When Ta7Mo (space group P-1) is calculated with vdW-DF3-opt2, the DOS near E_F (about ±0.4 eV) is 1.201 states/eV per atom.
We ran vdW-DF2 on a neutral tantalum antisite on the magnesium site (TaMg) in Mg₃N₈Ta₃Ti (space group R3̄m, No. 166) (30-atom supercell) (remark: doubtful: the average over energy may be far from the value at the Fermi level itself, and can even change the other way) and found that its DOS near E_F (about ±0.4 eV) is 0.227 states/eV per atom.
When a neutral Ti-on-Sb antisite (next to 3 Ti and 3 Zr) in Zr3TiSb2As2 (space group P3m1) (32-atom cell) is calculated with DFT-PBEsol, the DOS near E_F (about ±0.4 eV) is 0.605 states/eV per atom.
When BaTa4C6 (space group P4/mmm) is calculated with DFT (LDA), the DOS near E_F (about ±0.4 eV) is 0.534 states/eV per atom.
When Ag₁₀InSn (space group C2/m, No. 12) (biaxial ε_∥ = +1.5%, (001) plane) is calculated with DFT-PBEsol (remark: doubtful), the DOS near E_F (about ±0.4 eV) is 0.264 states/eV per atom and the strain energy is 1.041 meV per atom.
When a substitutional indium impurity at the magnesium site (InMg) in Ca₃MgSr (space group Pm3̄m, No. 221) (substitution level 1/6) is calculated with hybrid DFT (HSE06), the DOS near E_F (about ±0.4 eV) is 0.787 states/eV per atom.
We ran r²SCAN-L on CoRu₂Sc₃ (space group P4/mmm, No. 123) and found that its DOS near E_F (about ±0.4 eV) is 0.716 states/eV per atom.
We ran DFT-PBEsol on Ni₃TiZn₂ (space group P3̄m1, No. 164) and found that its DOS near E_F (about ±0.4 eV) is 0.686 states/eV per atom.
When Pb₃Sn₂Te₆Zn (space group Amm2, No. 38) (at the lattice parameters of Pb₃CdSn₂Te₆) is calculated with DFT-PBEsol, the DOS near E_F (about ±0.4 eV) is 0.172 states/eV per atom.
When Al3N2As (space group P3m1) is calculated with DFT-PBEsol, the DOS near E_F (about ±0.4 eV) is 0.181 states/eV per atom.
When Ti3AlC2 (space group P63/mmc) is calculated with hybrid DFT (HSE06), the DOS near E_F (about ±0.4 eV) is 0.236 states/eV per atom.
When a substitutional nickel impurity at the copper site (NiCu) in Cu₂OTi₃ (space group P4₁32, No. 213) (substitution level 1/8) is calculated with AM05, the DOS near E_F (about ±0.4 eV) is 0.959 states/eV per atom.